ordered Cd0.75Zn0.25O (space group No. 31), Li on the Zn site (Li(Zn)), at the defect's most favorable μ limit
functional: r2SCAN with HSE06 band edges
defect formation energy E^f for a mid-gap Fermi level: 1.56 eV

AgCd2GaSe4 (space group I-42m), Ag on Cd's site, in the growth that favours it most
functional: r2SCAN+rVV10 with HSE06 band edges
defect formation energy E^f for a mid-gap Fermi level: 0.39 eV

BiSb3Se6 (space group P21/m), Sn on Sb's site, site 2e at 0.94 0.25 0.17, in the growth that favours it most
functional: r2SCAN+rVV10 with HSE06 band edges
defect formation energy E^f for a mid-gap Fermi level: 0.05 eV

thortveitite-type zinc pyrophosphate, S on the O site (S(O)), 8j position, fractional coordinates 0.22, 0.15, 0.22, at the defect's most favourable allowed chemical potentials
functional: r2SCAN with HSE06 band edges
defect formation energy E^f for a mid-gap Fermi level: 1.36 eV

AgC3N2H6S (space group No. 2), H vacancy defect (Vac(H)), chemical potentials from equilibrium with the compound's decomposition products, position 2i, (x, y, z) = (0.4, 0.34, 0.5)
functional: r2SCAN+rVV10 with HSE06 band edges
remark: further charges may be stable
defect formation energy E^f for a mid-gap Fermi level: 1.47 eV

ordered Ge0.25Si0.75 (space group No. 115), B on the Ge site (B(Ge)), at the defect's most favorable μ limit
functional: r2SCAN with HSE06 band edges
defect formation energy E^f for a mid-gap Fermi level: 0.66 eV

CaSi2O5 (space group No. 2), O vacancy defect (Vac(O)), most favourable growth environment for this defect, position 2i, (x, y, z) = (0.07, 0.2, 0.39)
functional: r2SCAN with HSE06 band edges
defect formation energy E^f for a mid-gap Fermi level: 1.23 eV

ordered In0.75Al0.25N (space group No. 8), N-on-Al antisite defect (N(Al)), chemical potential limit: equilibrium with host decomposition phases
functional: r2SCAN with HSE06 band edges
defect formation energy E^f for a mid-gap Fermi level: 5.25 eV

aluminum sulfide (space group No. 141), Mg on the Al site (Mg(Al)), 8e site at (0, 0.25, 0.2), most favorable growth conditions for the defect
functional: r2SCAN with HSE06 band edges
remark: further charges may be stable
defect formation energy E^f for a mid-gap Fermi level: 0.16 eV

spinel ZnGa2O4 (space group Fd-3m), Ga vacancy, in the growth that favours it most
functional: r2SCAN with HSE06 band edges
defect formation energy E^f for a mid-gap Fermi level: 5.03 eV

MgSiAsP (space group No. 9), C on the As site (C(As)), at the defect's most favorable μ limit
functional: r2SCAN with HSE06 band edges
remark: further charges may be stable
defect formation energy E^f for a mid-gap Fermi level: 2.35 eV

Ca2SiB2O7 (space group P-421m), N on O's site, site 8f at 0.08 0.18 0.81, in the growth that favours it most
functional: r2SCAN with HSE06 band edges
defect formation energy E^f for a mid-gap Fermi level: 1.45 eV

strontium titanate (space group No. 99), N on the O site (N(O)), Wyckoff position 1b at (0.5, 0.5, 0.02), most favourable chemical potential limit for the defect
functional: r2SCAN with HSE06 band edges
remark: further charges may be stable; By its imaginary polar vibration the perfect crystal would distort at 0 K, and these numbers are for the undistorted form
defect formation energy E^f for a mid-gap Fermi level: 1.75 eV

CdI2-type nickel dioxide, Cl on the O site (Cl(O)), chemical potential limit: equilibrium with host decomposition phases
functional: r2SCAN+rVV10 with HSE06 band edges
defect formation energy E^f for a mid-gap Fermi level: 2.07 eV

Y2ZnSe4 (space group Fd-3m), F on Se's site, in the growth that favours it most
functional: r2SCAN+rVV10 with HSE06 band edges
defect formation energy E^f for a mid-gap Fermi level: -0.10 eV

ordered Ba1.5Ca0.5Si (space group No. 72), Fe on the Ca site (Fe(Ca)), at the defect's most favorable μ limit
functional: r2SCAN with HSE06 band edges
remark: further charges may be stable
defect formation energy E^f for a mid-gap Fermi level: 2.17 eV

Mg2HgTe3 (space group Cc), Hg vacancy, in the growth that favours it most
functional: r2SCAN+rVV10 with HSE06 band edges
remark: further charges may be stable
defect formation energy E^f for a mid-gap Fermi level: 1.44 eV

Ca2Al2Sn2O9 (space group Pbcn), interstitial H, in the growth that favours it most
functional: r2SCAN with HSE06 band edges
remark: further charges may be stable
defect formation energy E^f for a mid-gap Fermi level: 0.18 eV

CuAlGeS4 (space group No. 82), N on the S site (N(S)), at the defect's most favorable μ limit
functional: r2SCAN with HSE06 band edges
defect formation energy E^f for a mid-gap Fermi level: 2.06 eV

BaSi2O2N2 (space group No. 60), N-on-Si antisite defect (N(Si)), at the defect's most favorable μ limit
functional: r2SCAN with HSE06 band edges
defect formation energy E^f for a mid-gap Fermi level: 9.28 eV

barium telluride (space group No. 194), K on the Ba site (K(Ba)), at the defect's most favorable μ limit
functional: r2SCAN+rVV10 with HSE06 band edges
remark: further charges may be stable
defect formation energy E^f for a mid-gap Fermi level: -0.11 eV

Bi2GeO5 (space group Cmc21), Cl on O's site, site 8b at 0.1 0.17 0.41, in the growth that favours it most
functional: r2SCAN with HSE06 band edges
defect formation energy E^f for a mid-gap Fermi level: 1.78 eV

o-hafnium oxide (space group No. 29), Hf vacancy defect (Vac(Hf)), at the defect's most favorable μ limit
functional: r2SCAN with HSE06 band edges
defect formation energy E^f for a mid-gap Fermi level: 1.60 eV

Cd2ZnSe2S (space group No. 36), F on the S site (F(S)), at the defect's most favorable μ limit
functional: r2SCAN+rVV10 with HSE06 band edges
defect formation energy E^f for a mid-gap Fermi level: 0.62 eV